HSE06 predicts that orthorhombic Cs2RbPbBr5 in Immm has a theoretical least direct gap of 3.46 eV, a theoretical band gap with spin-orbit coupling of 2.75 eV and a theoretical least direct gap with spin-orbit coupling of 2.85 eV.